## Rb<sub>3</sub>U<sub>2</sub>NpTe<sub>6</sub> (rubidium uranium neptunium telluride) (space group C2/m, #12)
r2SCAN+rVV10 results
electron effective mass for density of states calculations: 1.7 m_e
conduction band effective density of states N<sub>c</sub> at 300 K: 5.4e+19 per cm³
CB1–CB2 separation within the CBM spin channel: 0.09 eV
effective mass (holes): 4.9 m_e
hole DOS effective mass: 6.2 m_e
valence band effective density of states N<sub>v</sub> at 300 K: 3.9e+20 per cm³

## Ag<sub>3</sub>RbSeS (space group C2/m, #12)
HSE06 results
calculated minimum direct energy gap: 0.92 eV
calculated SOC-corrected band gap: 0.91 eV

## C<sub>7</sub>H<sub>14</sub>O<sub>6</sub> (space group C2, #5)
r2SCAN+rVV10 results
mean C Bader volume: 6.4 Å³
mean H Bader volume: 5.0 Å³
mean O Bader volume: 14.4 Å³

## ZnCu<sub>2</sub>GeS<sub>3</sub>Te (space group Cm, #8)
r²SCAN results
electron effective mass m*: 0.13 m_e

## AuGaSb (gold gallium antimonide) (space group P-1, #2)
r²SCAN results
Au 5d PDOS per atom integrated over occupied states: 9.5
DOS-weighted average of E − E<sub>F</sub> over occupied Au 5d states: -5.27 eV
Ga 4s PDOS per atom integrated over occupied states: 1.4
DOS-weighted average of E − E<sub>F</sub> over occupied Ga 4s states: -6.18 eV
Ga 4p PDOS per atom integrated over occupied states: 2.0
DOS-weighted average of E − E<sub>F</sub> over occupied Ga 4p states: -3.94 eV

## HfSe<sub>2</sub>S (space group P2<sub>1</sub>/m, #11), (10-1)-oriented surface, terminated by S over 2 Se, from the bulk band edges
r2SCAN+rVV10 results
valence band maximum below the vacuum level: 5.46 eV

## non-crystalline As<sub>21</sub>Ge<sub>40</sub>Te<sub>39</sub>
r2SCAN+rVV10 results
remark: a learned potential made the glass
harmonic lattice specific heat C<sub>V</sub> at 500 K: 0.260 J/g·K
harmonic lattice specific heat C<sub>V</sub> at 600 K: 0.261 J/g·K

## NaPd3Si2 (space group Imm2)
HSE06 + SOC results
relaxation-time-normalized electrical conductivity of the undoped crystal parallel to the a axis at 300 K: 200 ×10¹⁸ per Ω m s
relaxation-time-normalized electrical conductivity of the undoped crystal parallel to the a axis at 600 K: 200 ×10¹⁸ per Ω m s
relaxation-time-normalized electrical conductivity of the undoped crystal parallel to the a axis at 900 K: 190 ×10¹⁸ per Ω m s
ratio of b-axis electrical conductivity to relaxation time at 300 K without doping: 240 ×10¹⁸ per Ω m s
ratio of b-axis electrical conductivity to relaxation time at 600 K without doping: 240 ×10¹⁸ per Ω m s
ratio of b-axis electrical conductivity to relaxation time at 900 K without doping: 240 ×10¹⁸ per Ω m s